compound	symmetry	theory	phonon-limited resistivity at 77 K by Ziman's formula [μΩ cm]
HfAs (hafnium arsenide)	P213	the Boltzmann equation for a metal (r2SCAN, scaled by Ziman's formula, with PBEsol's spin-orbit correction)	3.59